First-principles data

crystal; symmetry; system; method; remark; result
AgSr3Zn3; C2/m; -; DFT-r2SCAN; -; formation energy -0.22 eV per atom
CaSbTe2F; P4/nmm; -; r2SCAN+rVV10; -; "reflectance (450 nm) 47 %; reflectance (550 nm) 52 %; reflectance (633 nm) 49 %; reflectance (650 nm) 49 %"
ordered Hf0.5Zr0.5O2; Pc; vacancy–vacancy complex (Vac(Hf)–Vac(O)), an ordered alloy; DFT-r2SCAN; v_Hf–v_O(-4) may not be converged; transition level above valence band (-3/-4) 4.52 eV
ordered Cd0.5Hg0.5S0.25Se0.75; P3m1; -; MACE-MPA-0 (machine-learned potential); -; "elastic constant C44 11.08 GPa; Poisson's ratio (Hill average) 0.359; longitudinal speed of sound in a polycrystal 3.027 km/s; transverse speed of sound in a polycrystal 1.419 km/s; elastic Debye temperature 153.6 K"